Simulation summary

## Ti3RhNi2 (P4/mmm)
DFT-r2SCAN results
cell volume V: 82.88 Å³
number of atoms in the cell: 6

## KRbRuSe2Cl4 (I-4m2)
DFT-PBEsol results
unit cell volume (18 atoms): 448.3 Å³
volume per atom: 24.90 Å³

## Li3AgH4F8 (R-3m)
SevenNet-l3i5 (machine-learned potential) results
cell volume V (hexagonal axes, Z = 3): 500.4 Å³
volume per atom: 10.43 Å³

## SrCaAuSb (I-4m2)
PET-OMAD-S (machine-learned potential) results
volume of the unit cell (8 atoms): 217.4 Å³

## AgCd2GaS4 (Pmn21)
DFT-HSE06 results
cell volume: 378.7 Å³
number of atoms in the cell: 16

## LuAlSn (Imma)
revPBE results
cell volume: 278.2 Å³
number of atoms in the cell: 12

## Ni2CuAl (P4/mmm)
DFT-r2SCAN results
volume of the unit cell: 44.81 Å³
number of atoms in the cell: 4
volume per atom: 11.20 Å³

## ZrFePt2 (C2/m)
PET-OMat-S (machine-learned potential) results
unit-cell volume: 125.1 Å³
number of atoms in the cell: 8

## Ba3RhNbO7 (I4mm)
MACE-MPA-0 (machine-learned potential) results
cell volume V (24 atoms): 374.4 Å³

## Ba2BiTaO6 (R-3)
DFT-PBEsol results
volume of the unit cell (hexagonal axes, Z = 3): 465.8 Å³

## ScNi5 (F-43m)
DFT (LDA) results
volume of the unit cell: 276.7 Å³
number of atoms in the cell: 24

## Ti2AlB6 (P6/mmm)
DFT-PBE results
unit cell volume: 76.50 Å³
number of atoms in the cell: 9

## Ba2AuIn3 (Cm)
DFT-r2SCAN results
unit cell volume: 373.4 Å³
number of atoms in the cell: 12
volume per atom: 31.12 Å³

## RaSnH6 (R-3)
PET-MAD-S 1.6+D3(BJ) (machine-learned potential) results
unit-cell volume (hexagonal axes): 334.8 Å³
number of atoms in the cell: 24

## AuRhO2 (P63/mmc)
DFT-PBEsol results
unit cell volume: 99.57 Å³
number of formula units Z: 2

## magnesium boron nitride (P63/m)
DFT-r2SCAN results
unit cell volume: 141.1 Å³
number of formula units Z: 2